compound & symmetry & system & theory & ML-potential ΔE_ads(CO) on the ML-relaxed, not DFT-relaxed, structure [eV] \\
\hline
trigonal Rh-Pd-Ga-Al compound RhPd₄Ga₂Al₄ (0001) surface & P3̄m1, trigonal & slab: large & learned potential, on a structure that it relaxed and DFT didn't & -0.25 \\